Computed values

HgCdTe2(001) [zincblende (100)] with a cubic GeTe(100) overlayer; r²SCAN+rVV10 with HSE06 band edges; hole barrier from the film into the substrate: 0.73 eV; electron barrier from the substrate into the film: 0.58 eV
FeP3 [P-1, triclinic]; r²SCAN + SOC (remark: The undoped crystal's own electrons and holes change the coefficient by 10 μV/K or more up to 10¹⁸ per cm³ at 600 K and up to 10¹⁹ at 900 K, and the second set's often at heavier doping and lower temperature too. Those values, of which some even have their sign reversed, hang on the gap, and on giving electrons and holes the same relaxation time. r2SCAN usually makes a gap too narrow); intrinsic conductivity normalised by the scattering time τ along the axis of highest σ at 600 K: 0.0030 ×10¹⁸ per Ω m s; intrinsic conductivity normalised by the scattering time τ along the axis of highest σ at 900 K: 0.081 ×10¹⁸ per Ω m s; second-largest eigenvalue of the σ/τ tensor at zero doping and 600 K: 0.0014 ×10¹⁸ per Ω m s; second-largest eigenvalue of the σ/τ tensor at zero doping and 900 K: 0.039 ×10¹⁸ per Ω m s; undoped electrical conductivity normalised by relaxation time τ (third principal axis, 600 K): 0.00076 ×10¹⁸ per Ω m s; undoped electrical conductivity normalised by relaxation time τ (third principal axis, 900 K): 0.023 ×10¹⁸ per Ω m s
InAl(BO3)2 [R-3], holes; HSE06 + SOC; Seebeck coefficient (1e+18 cm⁻³ doping, 300 K): 784 μV K⁻¹; Seebeck coefficient (1e+19 cm⁻³ doping, 300 K): 586 μV K⁻¹; Seebeck coefficient (1e+20 cm⁻³ doping, 300 K): 389 μV K⁻¹; Seebeck coefficient (1e+21 cm⁻³ doping, 300 K): 203 μV K⁻¹
MoNi6Sb [Pmm2, orthorhombic]; DFT-r2SCAN; volume-normalised absorption cross-section of a small spherical particle in water over 400–700 nm: 11 μm²/μm³; volume-normalised absorption cross-section of a small spherical particle in water over 700–1350 nm: 3.1 μm²/μm³
Rh4Au2Ni5 [P-1, triclinic], using the Co2Rh4Ni5 cell parameters; DFT-HSE06; N(E) within ~0.4 eV of E_F: 0.373 states/eV per atom; spin polarization near E_F: -29.49 %; largest local magnetic moment (spin contribution): 1.175 μ_B
CaO2(001) with an Y3TaO7(010) overlayer; r²SCAN+rVV10 with HSE06 band edges; hole barrier from the film into the substrate: 0.22 eV
Li3Pd4Be16Si [P-43m, cubic]; DFT-r2SCAN; heat of formation: -0.31 eV/atom
BaHfBi2O8 [C2/m, monoclinic]; r²SCAN+D3(BJ)-ATM; calculated electronic band gap: 0.96 eV